{"compound": "Br2 F1 Y2", "space_group": "C2/m", "method": "r²SCAN+rVV10 shifted to the HSE06 gap", "calculated absorption threshold measured from the band-gap energy [eV]": 0.15, "photon energy at which the direct absorption coefficient reaches 10 μm⁻¹ [eV]": 1.36, "direct contribution to the absorption coefficient at 589 nm [per μm]": 27, "ideal solar cell efficiency for a 0.5 μm thick absorber with direct absorption only [%]": 27.7}
{"compound": "Mg8B5N10I", "space_group": "Imma", "system": "Mg vacancy, site 8i at 0.2 0.25 0.03", "method": "r²SCAN with HSE06 band edges", "(−1/−2) thermodynamic transition level above the valence band edge [eV]": 2.31, "(−1/−2) thermodynamic transition level below the conduction band edge [eV]": 1.62}
{"compound": "Mn2Rh3Zn", "space_group": "Cmmm", "method": "DFT-r2SCAN", "DOS at the Fermi level [per eV per atom]": 0.61}
{"compound": "Cr3 Ni2 Rh3", "space_group": "Immm", "method": "DFT-r2SCAN", "Cr 3d partial density of states at the Fermi level per eV per Cr atom": 0.95, "Ni 3d partial density of states at the Fermi level per eV per Ni atom": 0.83, "Rh 4d partial density of states at the Fermi level per eV per Rh atom": 0.68}
{"compound": "BaPt2P3", "space_group": "P21/c", "system": "holes", "method": "r²SCAN + SOC", "remark": "The undoped crystal's own electrons and holes change the coefficient by 10 μV/K or more up to 10¹⁸ per cm³ at 300 K, up to 10²⁰ at 600 K and up to 10²⁰ at 900 K, and the second set's often at heavier doping and lower temperature too. Those values hang on the gap, and on giving electrons and holes the same relaxation time. r2SCAN usually makes a gap too narrow. HSE06 gives these bands a gap of 0.46 eV", "thermoelectric power (TEP) at 900 K with doping of 1e+18 per cubic centimetre [uV/K]": 13, "thermoelectric power (TEP) at 900 K with doping of 1e+19 per cubic centimetre [uV/K]": 30, "thermoelectric power (TEP) at 900 K with doping of 1e+20 per cubic centimetre [uV/K]": 150, "thermoelectric power (TEP) at 900 K with doping of 1e+21 per cubic centimetre [uV/K]": 116}
{"compound": "boron-carbon-nitrogen-hydrogen glass (20 at.% B, 38 at.% C, 18 at.% N and 24 at.% H, 3.118 g/cm3)", "method": "r²SCAN+rVV10", "remark": "a learned potential made the glass; the glass is under strong stress", "high-frequency dielectric constant": 7.59, "relative permittivity ε_r (static)": 10.0}
{"compound": "Bi1 Sb1 Se1 Te2", "space_group": "R3̄m", "system": "nanosheet, 2-layer slab", "method": "r²SCAN+D4", "cleavage energy E_cl [J m⁻²]": 0.25}
{"compound": "Mo1 O5 P1", "space_group": "Cc", "method": "r²SCAN+U", "spontaneous polarization [μC cm⁻²]": 50.7, "upper bound on the polarization switching barrier [meV per atom]": 30.6}
{"compound": "Cd2Si2PSb3", "space_group": "C2", "method": "DFT-HSE06", "lowest zone-center optical phonon frequency (negative if imaginary) [cm^-1]": 44.49}
{"compound": "Cu1 Hg1 Li3 S8 Si1 Sn1 Zn1", "space_group": "P2", "system": "Sn_Zn center", "method": "r²SCAN, against HSE06's band edges", "position of the defect's donor level below E_CBM [eV]": 1.36, "depth of the deepest CTL from the closest band edge [eV]": 1.14}
{"compound": "CrCo2Rh9", "space_group": "P4/mmm", "method": "DFT-r2SCAN", "calculated E_gap [eV]": 0.00}
{"compound": "S4 Se2 Ta2 V1", "space_group": "R3m", "method": "r²SCAN+rVV10", "Ta 5d partial density of states at the Fermi level per eV per Ta atom": 1.16, "V 3d partial density of states at the Fermi level per eV per V atom": 0.078, "Se 4p partial density of states at the Fermi level per eV per Se atom": 0.019, "S 3p partial density of states at the Fermi level per eV per S atom": 0.16}
{"compound": "Al2 Au5 Zn5", "space_group": "R3̄m", "method": "DFT-r2SCAN", "distance between the nearest gold and aluminum atoms [Å]": 2.49, "distance between the nearest gold and zinc atoms [Å]": 2.65}
{"compound": "hexagonal Co(0001) deposited on Cs₂SnCl₆(111)", "method": "r²SCAN+rVV10", "remark": "this method failed a lab check: work of separation", "work of separation [J m⁻²]": 0.880}
{"compound": "R-3m KLaTe2(10-14) on Pbcn AlTaO4(010)", "method": "r²SCAN+rVV10", "work of separation [J m⁻²]": 1.23, "shortest nearest-neighbor distance across the interface [Å]": 2.53, "interface dipole barrier [eV]": -0.12}
{"compound": "Mn1 Ru2 V1", "space_group": "Fm3̄m", "method": "DFT-r2SCAN", "net magnetization [μ_B/atom]": 1.01}
{"compound": "Ag4 Sn1", "space_group": "I4/m", "method": "r²SCAN+rVV10", "remark": "doubtful: it includes the strain energy of another functional's geometry", "E_f [eV/atom]": 0.01}
{"compound": "lanthanum aluminum oxynitride glass (La₀.₅₆Al₀.₄₄O₀.₉₁₃N₀.₃₉₁)", "method": "r²SCAN+rVV10", "remark": "a learned potential made the glass", "Cahill-Pohl minimum thermal conductivity at 300 K [W/(m K)]": 0.86, "Cahill minimum lattice thermal conductivity κ_min at high temperature [W/(m K)]": 0.95, "compressional wave velocity [km s⁻¹]": 5.13, "S-wave velocity [km s⁻¹]": 2.63}
{"compound": "zircon-type HfSiO₄", "system": "migration of the F_O–V_O pair, +1 charge state", "method": "RPA+ on r²SCAN's orbitals", "remark": "this method missed its lab check", "migration barrier in all three dimensions [eV]": 4.36}
{"compound": "Ni2 Si1 Zn1", "space_group": "Fm3̄m", "method": "DFT-r2SCAN", "avg. Bader vol. (Ni) [Å3]": 11.2, "avg. Bader vol. (Zn) [Å3]": 9.9, "avg. Bader vol. (Si) [Å3]": 12.1}
{"compound": "Ir2 Ti3 V1", "space_group": "P3̄m1", "method": "DFT-r2SCAN", "modulus of the V atomic spin moment with SO coupling [μ_B]": 1.23, "total spin moment (SOC included) [μB per formula unit]": 0.98}
{"compound": "Cu1 H2 O7 P2", "space_group": "C2/c", "method": "r²SCAN+rVV10", "energy separation to the next valence band of the same spin [eV]": 0.03}
{"compound": "Ca1 Hf2 O8 Te1", "space_group": "Cmmm", "method": "DFT-r2SCAN", "calculated E_gap [eV]": 2.95}
{"compound": "L12 CrPt₃", "system": "neutral V_Cr center, Cr-rich regime", "method": "DFT-r2SCAN", "E_f [eV]": 1.83}